DFT results

When Ca₂Fe₇O₁₁ (space group C2/m) is calculated with r2SCAN+U, the largest spin moment within a sphere is 3.88 μB.
When a nanosheet of CNbSe₂Ta (two monolayers in the same orientation, selenium above niobium) is calculated with LDA (remark: doubtful), the density of states within about 0.2 eV of the Fermi level is 0.232 states/eV per atom.
We ran r2SCAN on CoC4N2H4Cl2 (space group Cmmm) (remark: The state that began with all its spins parallel has moments of quite other sizes, and lies 116 meV per spin above this order in r2SCAN+rVV10, which is far more than in the model. So its spins don't follow the model, and none of these values can be relied on) and found that its mean spins with what they induce (Co) is 3 μB.
We ran r2SCAN+rVV10 on C₁₇H₁₄FIO₂S (space group P1̄) and found that its volume is 10.4 Å³/atom.
When Cl₅Cs (space group C2/m) is calculated with r2SCAN+rVV10, the electron mass (at 16° from the normal to the bc plane) is 0.22 m_e, the electron mass (at 16° from c) is 11 m_e and the electron mass (along b) is 14 m_e.
We ran r2SCAN+rVV10 on Li2TlGaSe4 (space group I-4) and found that its volume is 24.9 Å³/atom.
We ran r2SCAN on V3SiN (space group Cmcm) and found that its density is 5.76 g/cm³, its energy above competing phases is 31 meV/atom, its cohesive energy is 5.60 eV/atom and its states at Fermi level is 0.54 per eV per atom.
We ran r2SCAN+rVV10 on ErAs(100) [Fm3̄m]/Fe₃Al₂Si₄(010) [Cmcm] and found that its work of separation is 1.36 J/m², its shortest distance across is 2.26 Å and its contact potential is 0.21 eV.
We ran r2SCAN on rocksalt indium arsenide and found that its density of states within about 0.2 eV of the Fermi level is 0.543 states/eV per atom and its mean Fermi velocity is 8.011 10⁵ m/s.
When barium tungstate-II (calculated at 600 K) is calculated with r2SCAN, the frequency below which heat is carried (50%) is 44 cm-1 and the frequency below which heat is carried (90%) is 379 cm-1.
We ran r2SCAN on La₂Sn₉Sr (space group P4/mmm) and found that its volume is 27.9 Å³/atom.
We ran r2SCAN on the (0001) facet of GeO₂V (space group R3̄m) (terminated by half a layer of Ge over O) and found that its surface energy is 0.43 J/m2.
When Sm2MnGa6 (space group Fm-3m) is calculated with r2SCAN, the volume is 19.0 Å³/atom.
We ran r2SCAN+rVV10 on LaP₃Sr₃ (space group P2₁3) and found that its mean electron mass is 1.10 m_e.
When Al₂Na₇Sb₅ (space group P2₁/m) is calculated with r2SCAN+rVV10, the field gradient Vzz (Al) is -0.47 ×10²¹ V/m², the field gradient's asymmetry (Al) is 0.79, the quadrupole coupling size (Al) is 1.67 MHz and the highest NQR line (Al) is 0.457 MHz.
We ran r2SCAN+U on MoNpO₄ (space group Cmmm) and found that its electrons per atom (filled shells, Np 6d) is 1.5, its band centre from the valence band top (filled shells, Np 6d) is -5.05 eV, its electrons per atom (filled shells, Np 5f) is 3.6, its band centre from the valence band top (filled shells, Np 5f) is -2.22 eV, its electrons per atom (filled shells, Mo 4d) is 4.0 and its band centre from the valence band top (filled shells, Mo 4d) is -3.29 eV.